Calculated properties

When AlGaIn2S6 in No. 146 is calculated with RPBE, the unit cell volume (hexagonal axes) is 633.7 Å³ and the number of formula units Z is 3.
We ran SevenNet-0+D3(BJ) (machine-learned potential) on MgO in F-43m and found that its unit cell volume (8 atoms) is 95.98 Å³ and its volume per atom is 12.00 Å³.
We ran PET-OMat-S (machine-learned potential) on Ba3MgNb2O9 in P-3m1 and found that its unit cell volume (Z = 1) is 214.0 Å³.
When MgNbO6Ta in No. 113 is calculated with SevenNet-l3i5 (machine-learned potential), the unit cell volume is 213.0 Å³, the number of atoms in the cell is 18 and the volume per atom is 11.84 Å³.